DFT results

Sr2Pd3AgGe4 (P-4m2) by r2SCAN => Ge 4p orbital occupancy per atom 3.1, centre of gravity of the occupied Ge 4p states with respect to the Fermi energy -2.84 eV
La3Pt4Ge6 (P21/m) by r2SCAN => La 5d orbital occupancy per atom 2.2, centre of gravity of the occupied La 5d states with respect to the Fermi energy -2.90 eV, La 4f orbital occupancy per atom 0.2, centre of gravity of the occupied La 4f states with respect to the Fermi energy -2.00 eV, Pt 5d orbital occupancy per atom 8.9, centre of gravity of the occupied Pt 5d states with respect to the Fermi energy -3.99 eV
Pr$_{4}$Si$_{3}$S$_{12}$ (R3c) by r2SCAN => Pr 5d orbital occupancy per atom 1.7, Si 3p orbital occupancy per atom 2.2, S 3p orbital occupancy per atom 4.7, occupied S 3p band center relative to the valence band maximum -2.20 eV
GdAu2In (Fm-3m) by r2SCAN => In 5s orbital occupancy per atom 1.3, centre of gravity of the occupied In 5s states with respect to the Fermi energy -5.77 eV, In 5p orbital occupancy per atom 2.4, centre of gravity of the occupied In 5p states with respect to the Fermi energy -3.00 eV
Ba$_{2}$Pt$_{4}$AgSb$_{3}$ (P$\bar{4}$m2) by r2SCAN => Sb 5s orbital occupancy per atom 1.7, centre of gravity of the occupied Sb 5s states with respect to the Fermi energy -9.89 eV, Sb 5p orbital occupancy per atom 3.7, centre of gravity of the occupied Sb 5p states with respect to the Fermi energy -3.66 eV
Zr$_{6}$AlSn (P$\bar{6}$m2) by r2SCAN => Sn 5p orbital occupancy per atom 3.0, centre of gravity of the occupied Sn 5p states with respect to the Fermi energy -3.12 eV
CsTlW2O8 (P-3m1) by r2SCAN => Cs 5p orbital occupancy per atom 6.0, occupied Cs 5p band center relative to the valence band maximum -5.28 eV, Tl 6s orbital occupancy per atom 0.6, occupied Tl 6s band center relative to the valence band maximum -5.83 eV, Tl 6p orbital occupancy per atom 0.6, occupied Tl 6p band center relative to the valence band maximum -3.58 eV
BaSrPt$_{8}$B$_{2}$ (P6/mmm) by r2SCAN => Ba 5p orbital occupancy per atom 6.0, centre of gravity of the occupied Ba 5p states with respect to the Fermi energy -12.61 eV, Pt 5d orbital occupancy per atom 9.0, centre of gravity of the occupied Pt 5d states with respect to the Fermi energy -3.16 eV, B 2p orbital occupancy per atom 2.6, centre of gravity of the occupied B 2p states with respect to the Fermi energy -5.15 eV
Sr$_{3}$Zn$_{2}$Ga$_{4}$ (C2/m) by r2SCAN => Zn 3d orbital occupancy per atom 10, centre of gravity of the occupied Zn 3d states with respect to the Fermi energy -7.29 eV, Ga 4s orbital occupancy per atom 1.4, centre of gravity of the occupied Ga 4s states with respect to the Fermi energy -6.17 eV, Ga 4p orbital occupancy per atom 3.0, centre of gravity of the occupied Ga 4p states with respect to the Fermi energy -1.81 eV
LaAcPa$_{2}$O$_{8}$ (I$\bar{4}$m2) by r2SCAN => La 5d orbital occupancy per atom 1.1, occupied La 5d band center relative to the valence band maximum -2.44 eV, La 4f orbital occupancy per atom 0.2, occupied La 4f band center relative to the valence band maximum -1.27 eV, Ac 6d orbital occupancy per atom 1.1, occupied Ac 6d band center relative to the valence band maximum -2.42 eV
Na$_{2}$CdSiS$_{4}$ (I$\bar{4}$) by r2SCAN => Cd 4d orbital occupancy per atom 10, occupied Cd 4d band center relative to the valence band maximum -7.42 eV, Si 3p orbital occupancy per atom 2.2, S 3p orbital occupancy per atom 5.0, occupied S 3p band center relative to the valence band maximum -1.72 eV
Sr$_{2}$MnZn$_{3}$Ge$_{4}$ (P$\bar{4}$m2) by r2SCAN => Mn 3d orbital occupancy per atom 5.5, centre of gravity of the occupied Mn 3d states with respect to the Fermi energy -3.57 eV, Zn 3d orbital occupancy per atom 10, centre of gravity of the occupied Zn 3d states with respect to the Fermi energy -7.80 eV, Ge 4s orbital occupancy per atom 1.7, centre of gravity of the occupied Ge 4s states with respect to the Fermi energy -8.63 eV
Nd4Si3S12 (R3c) by r2SCAN => Nd 5d orbital occupancy per atom 1.7, Si 3p orbital occupancy per atom 2.2, S 3p orbital occupancy per atom 4.7, occupied S 3p band center relative to the valence band maximum -2.24 eV
Y$_{5}$Co$_{2}$In$_{4}$ (Pbam) by r2SCAN => In 5p orbital occupancy per atom 2.3, centre of gravity of the occupied In 5p states with respect to the Fermi energy -2.07 eV
MoCrSi$_{4}$ (C2/m) by r2SCAN => Mo 4d orbital occupancy per atom 5.7, centre of gravity of the occupied Mo 4d states with respect to the Fermi energy -3.13 eV, Cr 3d orbital occupancy per atom 5.6, centre of gravity of the occupied Cr 3d states with respect to the Fermi energy -2.23 eV, Si 3p orbital occupancy per atom 2.7, centre of gravity of the occupied Si 3p states with respect to the Fermi energy -4.99 eV
CsKSn$_{2}$Bi$_{2}$ (P3m1) by r²SCAN+rVV10 => Sn 5p orbital occupancy per atom 2.6, occupied Sn 5p band center relative to the valence band maximum -2.26 eV, Bi 6s orbital occupancy per atom 1.7, occupied Bi 6s band center relative to the valence band maximum -11.04 eV, Bi 6p orbital occupancy per atom 3.6, occupied Bi 6p band center relative to the valence band maximum -2.45 eV